Calculations on Li3Fe2O5 [#12] with r²SCAN+U yield a volume of the conventional unit cell (40 atoms) of 350.4 Å³ and a volume per atom of 8.760 Å³. With r2SCAN, we obtain for Sr2MgOsSi2 [#129] a conventional cell volume of 287.6 Å³ and a number of atoms in the cell of 12. With r2SCAN, we obtain for Cu2In2HfSnO8 [#44] a cell volume V of 359.6 Å³ and a number of atoms in the cell of 28. With r2SCAN, we obtain for Ti2CS MAX phase a volume of the unit cell of 99.68 Å³, a number of formula units Z of 2 and a volume per atom of 12.46 Å³.